Calculated properties

Q: What does r2SCAN+rVV10 give for C2H7N3O3 in Pna21?
A: The mean Bader charge on carbon atoms is 0.98 e, the mean Bader charge on hydrogen atoms is 0.45 e, the mean Bader charge on oxygen atoms is -0.86 e and the mean Bader charge on nitrogen atoms is -0.84 e.